| Formula | Space group | Theory | Result |
|---|---|---|---|
| lithium thallium mercury telluride LiTlHgTe2 | #119 | HSEsol | cell volume V (10 atoms) 287.7 Å³ |
| Ta-Rh-Co-Al compound TaRhCoAl | #99 | GGA-PBEsol | cell volume V 53.52 Å³; number of atoms in the cell 4; volume per atom 13.38 Å³ |
| lithium barium calcium arsenide Li4Ba3CaAs4 | #194 | r²SCAN | cell volume V 618.7 Å³; number of formula units Z 2; volume per atom 25.78 Å³ |
| CK4PbSe | #160 | PBE+D3(BJ) | cell volume V (hexagonal axes) 771.8 Å³; number of atoms in the cell 21 |
| lanthanum tungsten nitride La3W2N6 | #139 | r²SCAN | cell volume V (Z = 2) 320.8 Å³; volume per atom 14.58 Å³ |
| ordered Cs0.5K0.5NaTe | #11 | MACE-MPA-0 (machine-learned potential) | cell volume V (12 atoms) 458.3 Å³ |
| yttrium gallium tin germanide Y3Ga2SnGe | #8 | PET-OMat-S (machine-learned potential) | cell volume V 330.6 Å³; number of formula units Z 2 |
| barium tungsten sulfide Ba3WS6 | #225 | GGA-PBE | cell volume V 1172 Å³; number of formula units Z 4 |
| gallium aluminum antimonide GaAlSb2 | #8 | PET-OMAD-S (machine-learned potential) | cell volume V 182.8 Å³; number of formula units Z 2 |
| Sc-Cu compound Sc5Cu | #12 | r²SCAN | cell volume V 268.6 Å³; number of atoms in the cell 12 |
| calcium magnesium sulfide CaMg3S4 | #221 | GGA-PBEsol | cell volume V 150.4 Å³; number of formula units Z 1 |
| Nb-Co-Ni-Ag compound NbCoNi3Ag | #160 | PET-OMat-S (machine-learned potential) | cell volume V (hexagonal axes) 229.5 Å³; number of atoms in the cell 18 |
| Sc3SiTe2 | #12 | r²SCAN | cell volume V 574.3 Å³; number of formula units Z 4 |
| NpAs2 | P4/nmm | LDA | cell volume V (Z = 2) 117.9 Å³; volume per atom 19.64 Å³ |
| Bi2Po2Te | #164 | r2SCAN+D4 | cell volume V (5 atoms) 185.4 Å³ |
| AcAsORh | #129 | r²SCAN | cell volume V 156.6 Å³; number of formula units Z 2; volume per atom 19.57 Å³ |